Computed values

At the r2SCAN meta-GGA level, Sr2NiPtZn6 (Fm-3m) shows a permittivity at 633 nm (ε1) of 6.1 and a permittivity at 633 nm (ε2) of 14.

According to r2SCAN meta-GGA, HfNiPdIn (F-43m, cubic) has a permittivity at 633 nm (ε1) of 0.73 and a permittivity at 633 nm (ε2) of 14.

At the r2SCAN meta-GGA level, Y3ScCu4 (P4/mmm, tetragonal) shows a permittivity at 633 nm (ε1) of -2.8 and a permittivity at 633 nm (ε2) of 6.2.

At the r²SCAN+rVV10 level, NiAu2Sb6 (P-31m, trigonal) shows a permittivity at 633 nm (ε1) of -17 and a permittivity at 633 nm (ε2) of 29.

At the r2SCAN meta-GGA level, Ti2Pt2Cu2ZnAl (P-4m2, tetragonal) shows a permittivity at 633 nm (ε1) of -0.20 and a permittivity at 633 nm (ε2) of 21.

According to r2SCAN meta-GGA, Zr3Al3Si2 (P-62m, hexagonal) has a permittivity at 633 nm (ε1) of 8.5 and a permittivity at 633 nm (ε2) of 24.

According to r²SCAN+rVV10, Ba2PdCuSb2 (P-6m2) has a permittivity at 633 nm (ε1) of 5.1 and a permittivity at 633 nm (ε2) of 10.

According to r2SCAN meta-GGA, CaCu2P4 (Fddd) has a permittivity at 633 nm (ε1) of 16 and a permittivity at 633 nm (ε2) of 7.0.